Calculated properties

formula; symmetry; theory; result
InVO4; Cmcm; HSE06 hybrid DFT; total magnetic moment 0.00 μB per formula unit
LiPd; P-6m2, No. 187; DFT (PBE); magnetic moment 0.00 μB/formula unit